When Ba2As2O5 in P2_1/c is calculated with r2SCAN, the u_rms(O) along a at 298 K is 0.126 Å, the rms displacement of O along the b axis at 298 K is 0.127 Å and the rms displacement of O along c at 298 K is 0.137 Å.
We ran r2SCAN on YCo(CN)6 in P6_3/mmc and found that its rms displacement of N along c at 298 K is 0.145 Å and its r.m.s. amplitude of thermal vibration of N transverse to the c-axis at T = 298 K is 0.176 Å.
We ran r2SCAN on Nb2Co2InSb in I-42d and found that its rms displacement of Sb along c at 298 K is 0.062 Å and its r.m.s. amplitude of thermal vibration of Sb transverse to the c-axis at T = 298 K is 0.061 Å.
We ran r2SCAN on RuZn3 in I4/mmm and found that its rms displacement of Ru along c at 298 K is 0.067 Å, its r.m.s. amplitude of thermal vibration of Ru transverse to the c-axis at T = 298 K is 0.071 Å, its rms displacement of Zn along c at 298 K is 0.080 Å and its r.m.s. amplitude of thermal vibration of Zn transverse to the c-axis at T = 298 K is 0.079 Å.
When UO2(H2PO2)2·H2O in P21/c is calculated with r2SCAN+rVV10, the u_rms(P) along a at 298 K is 0.158 Å, the rms displacement of P along the b axis at 298 K is 0.139 Å, the rms displacement of P along c at 298 K is 0.142 Å, the u_rms(O) along a at 298 K is 0.177 Å, the rms displacement of O along the b axis at 298 K is 0.148 Å and the rms displacement of O along c at 298 K is 0.168 Å.
We ran r2SCAN on Cu2HgSiS4 in I-42m and found that its rms displacement of Cu along c at 298 K is 0.132 Å, its r.m.s. amplitude of thermal vibration of Cu transverse to the c-axis at T = 298 K is 0.127 Å, its rms displacement of Hg along c at 298 K is 0.152 Å, its r.m.s. amplitude of thermal vibration of Hg transverse to the c-axis at T = 298 K is 0.132 Å, its rms displacement of Si along c at 298 K is 0.085 Å and its r.m.s. amplitude of thermal vibration of Si transverse to the c-axis at T = 298 K is 0.084 Å.
When Ca4TaN4 in P-1 is calculated with r2SCAN, the u_rms(N) along a at 298 K is 0.092 Å, the rms displacement of N along the b axis at 298 K is 0.092 Å and the rms displacement of N along c at 298 K is 0.090 Å.
We ran r2SCAN+rVV10 on stannite Cu2HgSiTe4 in I-42m and found that its rms displacement of Te along c at 298 K is 0.109 Å and its r.m.s. amplitude of thermal vibration of Te transverse to the c-axis at T = 298 K is 0.108 Å.